Compound	Space group	System	Theory	Result	expt.
AuTeI	P21/c, No. 14	(010) plane strained biaxially by +3%, remaining dimensions unchanged	revPBE+D3(BJ)	calculated bandgap energy 0.98 eV	unstrained AuTeI (P21/c): optical gap 0.9 eV (approximate value, spectral reflectance)
CaTh2I6	C2/m, No. 12	-	r2SCAN+rVV10	formation energy per atom -1.41 eV/atom	-